First-principles data

SevenNet-l3i5 (machine-learned potential) gives LaAuS2 [Pnnm] a min. optical phonon freq. at Γ (imag. as negative) of 10.16 cm^-1.
PET-MAD-S 1.6 (machine-learned potential) gives RhTi4Al5 [P4/mmm] a min. optical phonon freq. at Γ (imag. as negative) of 74.15 cm^-1.
SevenNet-l3i5 (machine-learned potential) gives ScNb3Zr2 [P-62m] a min. optical phonon freq. at Γ (imag. as negative) of 62.98 cm^-1.
MACE-MPA-0+D3(BJ) (machine-learned potential) predicts that wolframite-type gallium tantalate (under biaxial strain of -1.2% in the (001) plane) has a min. optical phonon freq. at Γ (imag. as negative) of 112.6 cm^-1.
HSE06 predicts that Sc6AlN7 [Immm] (under biaxial strain of +1.6% in the (001) plane) has a min. optical phonon freq. at Γ (imag. as negative) of -158.5 cm^-1.
r2SCAN gives Cu2HgGeS2Te2 [Fmm2] (under biaxial strain of -1.6% in the (010) plane) a min. optical phonon freq. at Γ (imag. as negative) of 23.20 cm^-1.
r2SCAN gives Cu3O [P-31m] (at p = 12 GPa) a min. optical phonon freq. at Γ (imag. as negative) of 113.7 cm^-1.
PBEsol gives LaZnAl [Imm2] (under biaxial strain of -2% in the (001) plane) a min. optical phonon freq. at Γ (imag. as negative) of 65.53 cm^-1.
vdW-DF2 predicts that B20 CoSi [P213] (+3% uniaxial strain along [111]) has a min. optical phonon freq. at Γ (imag. as negative) of 132.6 cm^-1.
r2SCAN predicts that Ba3PCl3 [Pm-3m] has a min. optical phonon freq. at Γ (imag. as negative) of 47.45 cm^-1, an average lattice thermal conductivity at 300 K of 2.477 W/(m K) and a mean phonon thermal conductivity κph at 300 K, excluding phonon-isotope scattering of 2.485 W/(m K).
HSE06 gives PtPdAgIn [Pmmm] a min. optical phonon freq. at Γ (imag. as negative) of 94.77 cm^-1.
PBEsol predicts that ZnCd2Se3 [P3m1] (under uniaxial strain of -2% in the [0001] direction) has a min. optical phonon freq. at Γ (imag. as negative) of 22.40 cm^-1.
r2SCAN gives BaSr4N2Se2 [C2/m] a min. optical phonon freq. at Γ (imag. as negative) of 32.88 cm^-1.
SevenNet-0 (machine-learned potential) predicts that NaCuHgSnSe4 [I-4] (+2.4% biaxial strain in (110), no Poisson relaxation) has a min. optical phonon freq. at Γ (imag. as negative) of 27.59 cm^-1.
r2SCAN predicts that TaRuFeZn [F-43m] has a min. optical phonon freq. at Γ (imag. as negative) of 163.2 cm^-1.
PET-OMat-S (machine-learned potential) gives Hg2ZnSeTe2 [Cm] a min. optical phonon freq. at Γ (imag. as negative) of 23.33 cm^-1, an average lattice thermal conductivity at 300 K of 1.032 W/(m K) and a mean phonon thermal conductivity κph at 300 K, excluding phonon-isotope scattering of 1.034 W/(m K).